DFT results

r2SCAN+rVV10 predicts that triclinic AgCu₂Cl₆ (P1̄, No. 2) has a volume of 22 Å³ per atom. r2SCAN+rVV10 gives C14H10CoN6O4 (Cc) a N–H nearest-neighbor distance of 1.03 Å, a C–H nearest-neighbor distance of 1.08 Å, a C–O nearest-neighbor distance of 1.25 Å, a shortest N–N bond length of 1.30 Å, a C–N nearest-neighbor distance of 1.36 Å and a Co–N nearest-neighbor distance of 2.06 Å. DFT (r2SCAN) gives monoclinic NbO₂ (niobium(IV) oxide) (C2/m, No. 12) an average phonon frequency of 366 1/cm, a Debye temp. (from avg. phonon frequency) of 702 K, a width of the largest phonon bandgap of 136 1/cm, a zero-point vibrational energy of 68.1 meV/atom and a cv at 298 K of 0.456 J g⁻¹ K⁻¹. As measured, NbO2 (low-temperature phase (distorted rutile), I41/a) has a Debye temperature of 596 K (from elastic constants). hybrid DFT (HSE06) gives tetragonal BaCuSi₂O₆ (Chinese purple) (I4₁/acd, No. 142) a magnitude of the largest Cu magnetic moment within atomic spheres of 0.74 Bohr magnetons. DFT (PBEsol) gives Mn7Ni (Pmmm) (+4.5% biaxial strain in the (001) plane, other dimensions held) (remark: doubtful) a net spin moment of 0.3 μB per atom. r2SCAN+rVV10 predicts that F4̄3m gallium arsenide (110) grown on C2/m gallium oxide (100) has a work of separation per unit area of 0.392 J m-2, a shortest interfacial contact distance of 2.00 Å and an interface dipole potential step ΔV of -0.0936 eV. DFT (r2SCAN) predicts that the V(Te)–V(Te) pair in zinc-blende cadmium(II) telluride has a (+4/+2) thermodynamic transition level above the valence band edge of 0.07 eV and a (+2/0) thermodynamic transition level above the valence band edge of 0.77 eV. r2SCAN+rVV10 predicts that monoclinic InSb₂Te (C2/m, No. 12) has an avg. Bader vol. (In) of 23.0 Å^3, an avg. Bader vol. (Sb) of 30.2 Å^3 and an avg. Bader vol. (Te) of 35.1 Å^3.